First-principles data

Calculations on FeBPO4(OH)2 [P3_221] with r²SCAN+U yield an effective valence band density of states (300 K) of 9.5e+20 cm⁻³, a spacing between the uppermost valence band and the next one of like spin of 0.00 eV and an energy spacing ΔE between the α- and β-spin valence-band tops of 1.30 eV.